First-principles data

When Cr3BO6 [Pnma] is calculated with r2SCAN+U, the ⟨V_Bader⟩(Cr) is 7.8 Å^3, the ⟨V_Bader⟩(B) is 1.2 Å^3 and the ⟨V_Bader⟩(O) is 11.2 Å^3.
We ran DFT (r2SCAN) on Zr2FeCu [Fm-3m, cubic] and found that its ⟨V_Bader⟩(Zr) is 15.2 Å^3, its ⟨V_Bader⟩(Fe) is 19.6 Å^3 and its ⟨V_Bader⟩(Cu) is 17.9 Å^3.
We ran r2SCAN+rVV10 on BaYAgSe3 [P21/m] and found that its ⟨V_Bader⟩(Ag) is 19.6 Å^3, its ⟨V_Bader⟩(Ba) is 27.2 Å^3, its ⟨V_Bader⟩(Y) is 15.1 Å^3 and its ⟨V_Bader⟩(Se) is 34.5 Å^3.
When Na4Yb2GeP4 [Cc, monoclinic] is calculated with DFT (r2SCAN), the ⟨V_Bader⟩(Na) is 10.5 Å^3, the ⟨V_Bader⟩(Yb) is 17.7 Å^3, the ⟨V_Bader⟩(Ge) is 15.7 Å^3 and the ⟨V_Bader⟩(P) is 39.1 Å^3.
We ran DFT (r2SCAN) on Mg5HfRh6 [Cmmm, orthorhombic] and found that its ⟨V_Bader⟩(Mg) is 5.2 Å^3, its ⟨V_Bader⟩(Hf) is 12.6 Å^3 and its ⟨V_Bader⟩(Rh) is 23.8 Å^3.
When Mg2RhTe [Cmcm, orthorhombic] is calculated with DFT (r2SCAN), the ⟨V_Bader⟩(Mg) is 7.3 Å^3, the ⟨V_Bader⟩(Rh) is 31.6 Å^3 and the ⟨V_Bader⟩(Te) is 39.4 Å^3.
We ran DFT (r2SCAN) on Mg6PdAu5 [Immm, orthorhombic] and found that its ⟨V_Bader⟩(Mg) is 5.6 Å^3, its ⟨V_Bader⟩(Pd) is 26.1 Å^3 and its ⟨V_Bader⟩(Au) is 29.2 Å^3.
When Tl2Sc2NpS6 [C2/m, monoclinic] is calculated with r2SCAN+rVV10, the ⟨V_Bader⟩(Tl) is 30.6 Å^3, the ⟨V_Bader⟩(Sc) is 10.2 Å^3, the ⟨V_Bader⟩(Np) is 18.7 Å^3 and the ⟨V_Bader⟩(S) is 29.4 Å^3.
We ran r2SCAN+U on Ni5P6TeO24 [R3, rhombohedral] and found that its ⟨V_Bader⟩(Ni) is 8.9 Å^3, its ⟨V_Bader⟩(P) is 2.9 Å^3, its ⟨V_Bader⟩(Te) is 8.5 Å^3 and its ⟨V_Bader⟩(O) is 14.7 Å^3.
We ran DFT (r2SCAN) on Mg2GaCr3S8 [R-3m, rhombohedral] and found that its ⟨V_Bader⟩(Mg) is 6.4 Å^3, its ⟨V_Bader⟩(Ga) is 10.3 Å^3, its ⟨V_Bader⟩(Cr) is 9.8 Å^3 and its ⟨V_Bader⟩(S) is 26.7 Å^3.
When weberite-type Na2MgScF7 is calculated with DFT (r2SCAN), the ⟨V_Bader⟩(Na) is 9.1 Å^3, the ⟨V_Bader⟩(Mg) is 4.3 Å^3, the ⟨V_Bader⟩(Sc) is 8.1 Å^3 and the ⟨V_Bader⟩(F) is 16.0 Å^3.
When Y(CH3ON)2(HCO2)3 [C2, monoclinic] is calculated with DFT (r2SCAN), the ⟨V_Bader⟩(N) is 16.9 Å^3, the ⟨V_Bader⟩(H) is 4.7 Å^3, the ⟨V_Bader⟩(Y) is 12.2 Å^3, the ⟨V_Bader⟩(C) is 6.3 Å^3 and the ⟨V_Bader⟩(O) is 15.7 Å^3.
When Mn2AuN [P21/m, monoclinic] is calculated with DFT (r2SCAN), the ⟨V_Bader⟩(Mn) is 10.3 Å^3, the ⟨V_Bader⟩(Au) is 20.9 Å^3 and the ⟨V_Bader⟩(N) is 10.7 Å^3.
When ordered ScBr0.5Cl1.5 [C2/m, monoclinic] is calculated with r2SCAN+rVV10, the ⟨V_Bader⟩(Sc) is 11.7 Å^3, the ⟨V_Bader⟩(Br) is 32.4 Å^3 and the ⟨V_Bader⟩(Cl) is 28.7 Å^3.
When Ca2Rh2Al3 [C2/m, monoclinic] is calculated with DFT (r2SCAN), the ⟨V_Bader⟩(Ca) is 14.5 Å^3, the ⟨V_Bader⟩(Rh) is 34.3 Å^3 and the ⟨V_Bader⟩(Al) is 13.8 Å^3.
When C5H6OS2 [P21/c, monoclinic] is calculated with r2SCAN+rVV10, the ⟨V_Bader⟩(C) is 9.3 Å^3, the ⟨V_Bader⟩(H) is 6.1 Å^3, the ⟨V_Bader⟩(O) is 18.7 Å^3 and the ⟨V_Bader⟩(S) is 24.8 Å^3.
When Ni3CrSe2S2 [Cmm2, orthorhombic] is calculated with DFT (r2SCAN), the ⟨V_Bader⟩(Ni) is 13.0 Å^3, the ⟨V_Bader⟩(Cr) is 9.7 Å^3, the ⟨V_Bader⟩(Se) is 26.3 Å^3 and the ⟨V_Bader⟩(S) is 23.1 Å^3.
When C10H10Cl2HgN6O2 [P-1] is calculated with r2SCAN+rVV10, the ⟨V_Bader⟩(Hg) is 19.6 Å^3, the ⟨V_Bader⟩(C) is 8.3 Å^3, the ⟨V_Bader⟩(O) is 16.9 Å^3, the ⟨V_Bader⟩(N) is 14.9 Å^3, the ⟨V_Bader⟩(H) is 4.5 Å^3 and the ⟨V_Bader⟩(Cl) is 30.0 Å^3.
When Pb7SBr12 [R-3, rhombohedral] is calculated with r2SCAN+rVV10, the ⟨V_Bader⟩(Pb) is 25.0 Å^3, the ⟨V_Bader⟩(S) is 29.7 Å^3 and the ⟨V_Bader⟩(Br) is 41.2 Å^3.
We ran DFT (r2SCAN) on NiCu2Al2 [C2/c, monoclinic] and found that its ⟨V_Bader⟩(Ni) is 16.9 Å^3, its ⟨V_Bader⟩(Cu) is 14.7 Å^3 and its ⟨V_Bader⟩(Al) is 7.4 Å^3.
We ran DFT (r2SCAN) on Y6Ge2PSe3 [C2/m, monoclinic] and found that its ⟨V_Bader⟩(Y) is 15.9 Å^3, its ⟨V_Bader⟩(Ge) is 34.1 Å^3, its ⟨V_Bader⟩(P) is 31.7 Å^3 and its ⟨V_Bader⟩(Se) is 33.1 Å^3.
We ran r2SCAN+rVV10 on Ti2SbTe2 [R-3m] and found that its ⟨V_Bader⟩(Ti) is 11.4 Å^3, its ⟨V_Bader⟩(Sb) is 31.0 Å^3 and its ⟨V_Bader⟩(Te) is 36.2 Å^3.
When ordered VBr0.5Cl1.5 [C2/m, monoclinic] is calculated with r2SCAN+U+rVV10, the ⟨V_Bader⟩(V) is 11.4 Å^3, the ⟨V_Bader⟩(Br) is 30.9 Å^3 and the ⟨V_Bader⟩(Cl) is 27.7 Å^3.
We ran DFT (r2SCAN) on Ba2Cu4Zn5 [C2/m, monoclinic] and found that its ⟨V_Bader⟩(Ba) is 27.3 Å^3, its ⟨V_Bader⟩(Cu) is 17.5 Å^3 and its ⟨V_Bader⟩(Zn) is 19.7 Å^3.